Calculated properties

* CoPd3 (P63/mmc): SevenNet-l3i5 (machine-learned potential) cell volume 116.6 Å³, number of formula units Z 2
* monoclinic YRhAl11 (C2/m): r2SCAN meta-GGA unit cell volume 433.2 Å³, number of atoms in the cell 26